When a dilute Zn solute in W7Mo24Zn in Fm-3m is calculated with r2SCAN meta-GGA, the heat of solution of the dopant is 0.56 eV, the heat of solution of the dopant at saturation is 0.66 eV, the change of volume by one atom of the dopant is -2.0 Å³ and the binding energy of the dopant with a vacancy is 0.22 eV.